{"compound": "Cu6SnWS8", "space_group": "F-43m", "method": "r2SCAN meta-GGA", "mean Bader basin volume V_Bader of Cu [Å³]": 13.6, "mean Bader basin volume V_Bader of Sn [Å³]": 18.3, "mean Bader basin volume V_Bader of W [Å³]": 13.6, "mean Bader basin volume V_Bader of S [Å³]": 25.2}